Calculated properties

Calculations on V5MoFe2(101) surface (I4/mmm) (outermost layer V3Fe, subsurface V2MoFe) with DFT (r2SCAN) yield a work function φ of 4.47 eV. With DFT (r2SCAN), we obtain for La2Rh4Ga3Sn (P-4m2) an optical reflectivity R at 450 nm of 50 %, an optical reflectivity R at 550 nm of 56 %, an optical reflectivity R at 633 nm of 53 % and an optical reflectivity R at 650 nm of 53 %. With BLYP, we obtain for 1T-palladium diselenide (initially octahedrally coordinated, 1T) a density of states within about 0.2 eV of the Fermi energy of 0.411 states/eV per atom and an average v_F of 5.405 10⁵ m/s. With DFT-PBEsol, we obtain for YAsTe (Pnma) (+4.5% shear strain between [001] and [100]) a reflectivity R(λ = 589 nm) of 36.95 %, a real refractive index (193 nm) of 1.337 and an extinction coefficient k at 193 nm of 2.283. Calculations on Ga2AlN3 (P3m1) (at 10 gigapascals) with DFT (r2SCAN) yield a lowest zone-center optical phonon frequency (negative if imaginary) of 112.6 cm⁻¹, an average κ_L at 300 K of 178.6 W/m·K, a phonon thermal conductivity perpendicular to the c-axis at 300 K of 199.6 W/m·K, a κ_L,c(300 K) of 136.5 W/m·K and an average lattice thermal conductivity of the isotopically pure crystal at 300 K of 203.3 W/m·K. Calculations on BaYPt2Zn2 (P-3m1) with DFT (r2SCAN) yield a wavelength of the reflectance dip of 400 nm and a dip reflectance of 39 %. With DFT-PBEsol, we obtain for La2PtAgZn4 (Amm2) a lowest zone-center optical phonon frequency (negative if imaginary) of 67.09 cm⁻¹, a λ_ep of 0.512 and a mean free path l_e of conduction electrons at 300 K of 4.068 nm. With DFT (r2SCAN), we obtain for BaAlSn3 (I4mm) a mean net atomic charge of Ba from Bader analysis of 1.29 e, a mean net atomic charge of Al from Bader analysis of 0.81 e and a mean net atomic charge of Sn from Bader analysis of -0.70 e. Calculations on ZrTi4Ru (C2/m) with DFT (r2SCAN) yield a CIE L* of 80, an a* of -1, a CIELAB b* of 1 and a CIELAB chroma of 2. With DFT (r2SCAN), we obtain for Ca2MnPt7P3 (I-4m2) a Mn 3d orbital occupancy per atom of 5.4, a normalized first moment of the occupied Mn 3d projected density of states about E_F of -3.08 eV, a Pt 5d orbital occupancy per atom of 9.0, a normalized first moment of the occupied Pt 5d projected density of states about E_F of -3.81 eV, a P 3p orbital occupancy per atom of 3.8 and a normalized first moment of the occupied P 3p projected density of states about E_F of -4.99 eV. Calculations on a sheet of SrH2S2 (P-3m1) (1 layer) with rVV10 yield a cleavage energy E_cl of 0.26 J m⁻². Calculations on SrIn2SnO6 (R-3) with DFT (r2SCAN) yield a convex hull distance ΔE_hull of 68 meV atom⁻¹, a cohesive energy per atom of 4.79 eV atom⁻¹, a D_calc of 5.67 g/cm^3 and a ΔE_f with SOC of -2.095 eV atom⁻¹.